PuCl5F [Imm2] was studied in r2SCAN+rVV10, where its energy above hull (E_hull) equals 181 meV/atom, its cohesion energy equals 3.32 eV/atom, its density ρ equals 3.58 g cm⁻³ and its spin-orbit-corrected formation energy per atom equals -1.754 eV/atom.

RbScIn2Br6 [R-3] was studied in r2SCAN+rVV10, where its magnitude of CQ(Sc) equals 0.616 MHz, its highest NQR transition frequency for Sc equals 0.132 MHz, its EFG Vzz (In) equals -3.11 ×10²¹ V/m², its EFG asymmetry (In) equals 0.00, its magnitude of CQ(In) equals 58.1 MHz and its highest NQR transition frequency for In equals 9.68 MHz.